{"compound": "Cu2TiZr", "space_group": "P4mm", "method": "r²SCAN", "remark": "other calculations of this phase find no net moment", "net moment per formula unit [μB]": 1.78}
{"compound": "Be5Si2N6", "space_group": "Pmm2", "method": "r²SCAN", "net moment per formula unit [μB]": 0.00}
{"compound": "IrNi", "space_group": "Cm", "method": "r²SCAN", "net moment per formula unit [μB]": 1.2}
{"compound": "B6As", "space_group": "R-3m", "method": "r²SCAN+rVV10", "net moment per formula unit [μB]": 0.00}
{"compound": "Pb3WO5I2", "space_group": "Cmcm", "method": "r²SCAN", "net moment per formula unit [μB]": 0.00}
{"compound": "CsSbS2", "space_group": "C2/c", "method": "PBE", "net moment per formula unit [μB]": 0.00}
{"compound": "Nb2Ge", "space_group": "Cmce", "method": "r²SCAN", "net moment per formula unit [μB]": 0.00}
{"compound": "Sr2CoB2O6", "space_group": "C2/m", "method": "PBEsol", "remark": "other calculations of this phase find no net moment", "net moment per formula unit [μB]": 3.00}
{"compound": "VMg3S4", "space_group": "R-3m", "method": "r²SCAN+rVV10", "net moment per formula unit [μB]": 0.00}
{"compound": "BiAuNa2", "space_group": "Cmme", "method": "r²SCAN+rVV10", "net moment per formula unit [μB]": 0.00}
{"compound": "ZrI4", "space_group": "C2/c", "method": "r²SCAN+rVV10", "net moment per formula unit [μB]": 0.00}
{"compound": "Cu6Pd2Cr", "space_group": "C2/m", "method": "PBEsol", "remark": "another spin order may be lower", "net moment per formula unit [μB]": 3.36}
{"compound": "La5Bi2O12", "space_group": "C2/m", "method": "r²SCAN+rVV10", "net moment per formula unit [μB]": 0.00}
{"compound": "LiVI3", "space_group": "R3c", "method": "r²SCAN+U+rVV10", "net moment per formula unit [μB]": 3.0}
{"compound": "ScVO4B", "space_group": "Pnma", "method": "r²SCAN", "net moment per formula unit [μB]": 0.00}
{"compound": "Ti3Sc5N8", "space_group": "R-3m", "method": "r²SCAN", "net moment per formula unit [μB]": 0.00}
{"compound": "Ni3AlO6", "space_group": "P-3m1", "method": "r²SCANh", "remark": "the magnetic order is undecided", "net moment per formula unit [μB]": 2.5}
{"compound": "Co2Ir", "space_group": "Fd-3m", "method": "BEEF-vdW", "remark": "another spin order may be lower", "net moment per formula unit [μB]": 4.64}
{"compound": "La3AsN2", "space_group": "Pmmn", "method": "r²SCAN", "net moment per formula unit [μB]": 0.00}
{"compound": "Os2VBa4O12", "space_group": "R-3m", "method": "PBE+U", "remark": "another spin order may be lower", "net moment per formula unit [μB]": 0.89}
{"compound": "PdNi4CoFe4Mn2", "space_group": "Pmm2", "method": "PBEsol", "remark": "another spin order may be lower", "net moment per formula unit [μB]": 16.92}
{"compound": "SnSc2S5", "space_group": "Imm2", "method": "r²SCAN", "net moment per formula unit [μB]": 0.00}
{"compound": "SnTaVS6", "space_group": "P312", "method": "PBE+D3(BJ)", "remark": "another spin order may be lower", "net moment per formula unit [μB]": 1.18}
{"compound": "NiTlRb2F6", "space_group": "R-3", "method": "r²SCAN+U", "net moment per formula unit [μB]": 0.00}
{"compound": "Zn7Hg3Si10As20", "space_group": "C2", "method": "r²SCAN", "net moment per formula unit [μB]": 0.00}
{"compound": "Zn2Cu2O3", "space_group": "P63/mmc", "method": "r²SCAN", "remark": "the magnetic order is undecided", "net moment per formula unit [μB]": 0.3}
{"compound": "BaPtGa3", "space_group": "Cmcm", "method": "r²SCAN+rVV10", "net moment per formula unit [μB]": 0.00}
{"compound": "Zr2Hf4Ba5O17", "space_group": "Cmmm", "method": "HSE06", "net moment per formula unit [μB]": 0.00}
{"compound": "AlLa3O6", "space_group": "R-3", "method": "r²SCAN", "net moment per formula unit [μB]": 0.00}
{"compound": "CuInSn2O6", "space_group": "Pmm2", "method": "PBEsol", "net moment per formula unit [μB]": 0.22}
{"compound": "PtSbTe", "space_group": "P213", "method": "r²SCAN", "net moment per formula unit [μB]": 0.00}
{"compound": "LuRh2In", "space_group": "Fm-3m", "method": "r²SCAN", "net moment per formula unit [μB]": 0.00}